Calculated properties

Compound & Symmetry & Functional & Highest principal long-wave refractive index & Energy of the single oscillator that stands for its dispersion [eV] \\
\hline
strontium indium oxide (SrIn$_{2}$O$_{4}$) & Pnma & r2SCAN with the gap of HSE06, with independent particles & 1.99 & 9.0 \\